First-principles data

a (110)-oriented Ba2CoUO6 surface (Fm-3m) (terminated by half a layer of O, with Ba2CoUO2 beneath) was studied in r2SCAN+U, where its calculated surface bandgap Eg equals 1.41 eV.
Within r²SCAN, a (01-12)-oriented BaZn3(BO3)2F2 surface (P-3) (ZnO2F-terminated, with O beneath) is found to have a calculated surface bandgap Eg of 3.36 eV.
a (100)-oriented zircon-type thulium orthovanadate surface (O-terminated, with TmVO2 beneath) was studied in r²SCAN (remark: 4f levels left out), where its calculated surface bandgap Eg equals 2.92 eV.
a (111)-oriented SrCuO2 surface (Cmcm) (O-terminated, with Cu beneath) was studied in r²SCAN, where its calculated surface bandgap Eg equals 0.64 eV.
Within r2SCAN+rVV10, a (101)-oriented ZrSeS2 surface (P21/m) (S-terminated, with ZrS, Se and S beneath) is found to have a calculated surface bandgap Eg of 0.87 eV.
The (010) surface of Cs4MnAs2S8 (P-1) (ending in Cs over 2 S) was studied in r2SCAN+rVV10, where its calculated surface bandgap Eg equals 1.83 eV.
Within r2SCAN+rVV10, a (11-2)-oriented AsTeSe surface (C2/m) (AsTeSe-terminated, with AsTeSe beneath) is found to have a calculated surface bandgap Eg of 0.33 eV.
Within r2SCAN+rVV10, a (110)-oriented AgTaO(SeO3)2 surface (Cmcm) (O-terminated, with half a layer of Ag, Se and 3 O beneath) is found to have a calculated surface bandgap Eg of 2.51 eV.
a (10-17)-oriented SrCaSe2 surface (R-3m) (terminated by half a layer of Sr, with Se beneath) was studied in r2SCAN+rVV10, where its calculated surface bandgap Eg equals 2.50 eV.
Within r²SCAN, a (110)-oriented Cu2FeSiS4 surface (Pmn21) (FeS-terminated, with CuS beneath) is found to have a calculated surface bandgap Eg of 0.90 eV.
Within r2SCAN+rVV10, a (001)-oriented BaMn2Bi2 surface (I4/mmm) (terminated by half a layer of Ba, with Bi beneath) is found to have a calculated surface bandgap Eg of 0.42 eV.
Within r2SCAN+rVV10, a (101)-oriented chalcopyrite-ordered InGaAs2 surface (terminated by half a layer of As, with Ga beneath) is found to have a calculated surface bandgap Eg of 0.51 eV.
a (010)-oriented CoSb2S2O4F12 surface (P-1) (F-terminated, with F and S beneath) was studied in r2SCAN+U+rVV10, where its calculated surface bandgap Eg equals 3.21 eV.
Within r²SCAN, a (010)-oriented CuAlSeS surface (Cc) (Cu-terminated, with AlSeS beneath) is found to have a calculated surface bandgap Eg of 1.61 eV.
Within r²SCAN, the (100) surface of Ga2GeO4 (Ama2) (ending in half a plane of GeO over O) is found to have a calculated surface bandgap Eg of 3.46 eV.
Within r2SCAN+rVV10, a (101)-oriented tin sesquiselenide surface (Pnma) (Sn-terminated, with half a layer of Se and Se beneath) is found to have a calculated surface bandgap Eg of 0.35 eV.
Within r²SCAN, the (111) surface of Gd2Ti2O7 (C2/m) (ending in O over GdO) is found to have a calculated surface bandgap Eg of 4.17 eV.
Within r²SCAN, the (010) surface of Sr16Cu8O23 (P-1) (ending in O (out of SrO) over Cu, Sr (out of SrO), O (out of SrO), O, Sr, O, Sr (out of SrO) and Cu) is found to have a calculated surface bandgap Eg of 0.86 eV.
Within r2SCAN+U, a (001)-oriented beta-BaV2(P2O7)2 surface (O-terminated, with PO beneath) is found to have a calculated surface bandgap Eg of 1.37 eV.
a (010)-oriented silver(I) sulfite surface (P21/c) (Ag-terminated, with Ag and O beneath) was studied in r²SCAN, where its calculated surface bandgap Eg equals 2.37 eV.
a (01-12)-oriented Ca2Zr7O16 surface (R-3) (O-terminated, with O and Zr beneath) was studied in r²SCAN, where its calculated surface bandgap Eg equals 3.97 eV.
Within r²SCAN, a (11-20) slab of cesium hexafluoroaurate(V) (R-3) (F-terminated, with F and F beneath) is found to have a calculated surface bandgap Eg of 2.83 eV.
The (100) surface of K(NH3)2NH2 (C2221) (ending in 2 H over 2 H, N, 2 H, 2 N, 2 H and 2 K) was studied in r2SCAN+rVV10, where its calculated surface bandgap Eg equals 2.54 eV.
Within r2SCAN+rVV10, a (001)-oriented CsGaTe2 surface (C2/c) (terminated by 2 Te, with Cs beneath) is found to have a calculated surface bandgap Eg of 1.82 eV.